Computed values

Within LAK, Y$_{4}$BiAs$_{3}$ (space group Pm$\bar{3}$m) (remark: doubtful: it includes the strain energy of another functional's geometry) is found to have an energy of mixing ΔE$_{mix}$ (reference states: YAs and YBi, both in space group Fm$\bar{3}$m) of 80.72 meV atom⁻¹.